With hybrid DFT (HSE06), we obtain for the (11-20) surface of AgC2N3 (P3121) (ending in AgC2N4 (out of Ag3C2N4) over 2 C, 2 N, Ag3C2N4 and 2 C, from the bulk band edges) a surface electron affinity of 2.99 eV.
Calculations on LaAlO3 (P21/c) with DFT (r2SCAN) yield an electrons per atom (filled shells, La 5d) of 1.1, a band centre from the valence band top (filled shells, La 5d) of -1.92 eV, an electrons per atom (filled shells, La 4f) of 0.2, a band centre from the valence band top (filled shells, La 4f) of -1.03 eV, an electrons per atom (filled shells, Al 3p) of 0.7 and a band centre from the valence band top (filled shells, Al 3p) of -2.51 eV.
With PBEsol+SOC, we obtain for tetragonal U2SbN2 (I4/mmm) a density of states within about 0.2 eV of the Fermi level of 1.684 states/eV per atom, a largest spin moment on one atom of 1.179 μB and a largest orbital moment on one atom, in size of 1.503 μB.
Calculations on tetragonal BaCdIn3 (I-4m2) (+2% uniaxial strain along [100]) with DFT (PBEsol) yield a lowest optical phonon at the zone centre (negative if imaginary) of 23.87 cm⁻¹.
With DFT (r2SCAN), we obtain for tetragonal Pd9PtSn2 (P4/mmm) a resistivity times mean free path along worst axis of 21.1 ×10⁻¹⁶ Ω m².
Calculations on tetragonal Ni2Rh4Sn2B (I4/mmm) with r²SCAN+SOC yield an orbital moments (spins along c, Ni) of 0.018 μB, an orbital moments (spins along c, Rh) of 0.004 μB and an orbital moments (spins along a, Rh) of 0.004 μB.
With MACE-MPA-0 (machine-learned potential), we obtain for monoclinic Fe5Ru (C2/m) a formation energy of 0.06 eV/atom.
With DFT (r2SCAN), we obtain for elpasolite cesium sodium yttrium fluoride (Fm-3m) an electron Frohlich coupling of 4.32, an electron polaron binding of 165 meV, an electron polaron mass of 1.3 m_e, a hole Frohlich coupling of 19.2 and a mean longitudinal polar phonon of 36 meV.